First-principles data

At the B3LYP level, tetragonal AlAg2BS4 (space group I-4, no. 82) shows a cell volume V (Z = 2) of 312.8 Å³ and a volume per atom of 19.55 Å³.